Task: estimate the r²SCAN result for tetragonal Ge4Ir3MnSr2 (P-4m2, no. 115).
Answer: plasma frequency 3.68 eV, rms Fermi velocity 4.12 ×10⁵ m/s, resistivity times mean free path 16.2 ×10⁻¹⁶ Ω m², lowest plasma frequency 1.56 eV, highest plasma frequency 4.38 eV and resistivity times mean free path along best axis 11.7 ×10⁻¹⁶ Ω m²

Task: estimate the r2SCAN+rVV10 result for orthorhombic Ba2SbZn (Amm2, no. 38).
Answer: plasma frequency 1.76 eV, rms Fermi velocity 3.09 ×10⁵ m/s, resistivity times mean free path 53.6 ×10⁻¹⁶ Ω m², lowest plasma frequency 0.77 eV, highest plasma frequency 2.29 eV and resistivity times mean free path along best axis 34.0 ×10⁻¹⁶ Ω m²

Task: estimate the r²SCAN result for NpC (R-3m).
Answer: plasma frequency 3.42 eV, rms Fermi velocity 3.29 ×10⁵ m/s, resistivity times mean free path 16.0 ×10⁻¹⁶ Ω m², lowest plasma frequency 3.38 eV, highest plasma frequency 3.50 eV and resistivity times mean free path along best axis 15.6 ×10⁻¹⁶ Ω m²

Q: What does r²SCAN give for rhombohedral CGaV2 (R3m, no. 160)?
A: The plasma frequency is 4.05 eV, the rms Fermi velocity is 3.63 ×10⁵ m/s, the resistivity times mean free path is 12.2 ×10⁻¹⁶ Ω m², the lowest plasma frequency is 2.14 eV, the highest plasma frequency is 4.73 eV and the resistivity times mean free path along best axis is 9.22 ×10⁻¹⁶ Ω m².